Sc2Rh2Ga in Immm; r2SCAN; interband ε2 (3 eV): 21; interband ε2 (5 eV): 8.7
rhombohedral Ca2Au9Bi in #166; r2SCAN; interband ε2 (3 eV): 9.5; interband ε2 (5 eV): 5.5
orthorhombic Mg4ZnGa2 in #63; r2SCAN; interband ε2 (0.5 eV): 153; interband ε2 (0.75 eV): 92; interband ε2 (1 eV): 71; interband ε2 (1.25 eV): 53; interband ε2 (1.5 eV): 41; interband ε2 (2 eV): 28
CaLa4Ag5 in P4/mmm; r2SCAN; interband ε2 (3 eV): 7.0; interband ε2 (5 eV): 5.2